DFT results

* Au₂GaSn₂ (space group Cmc2₁, no. 36), -1.2% uniaxial strain along [010]: HSE12s DOS near EF (about ±0.2 eV) 0.223 states/eV per atom, strain energy per atom 0.671 meV atom⁻¹, σ_uniaxial (tensile > 0) -0.719 GPa
* F₂TeTh (space group Pmmn, no. 59), -0.8% uniaxial strain along [001]: DFT (PBEsol) (remark: without LO-TO splitting) maximum zone-center phonon frequency (no LO-TO splitting) 384 cm^-1
* BaGeN₂ (space group Cmce, no. 64), n-type conduction: HSE06 + spin-orbit coupling thermoelectric power (TEP) at 900 K with doping of 1e+18 per cubic centimetre -541 μV K⁻¹, thermoelectric power (TEP) at 900 K with doping of 1e+19 per cubic centimetre -347 μV K⁻¹, thermoelectric power (TEP) at 900 K with doping of 1e+20 per cubic centimetre -184 μV K⁻¹, thermoelectric power (TEP) at 900 K with doping of 1e+21 per cubic centimetre -112 μV K⁻¹
* LaTe₅Y₄ (space group Immm, no. 71): r²SCAN+rVV10 ⟨q_Bader⟩(La) 1.42 e, ⟨q_Bader⟩(Y) 1.64 e, ⟨q_Bader⟩(Te) -1.60 e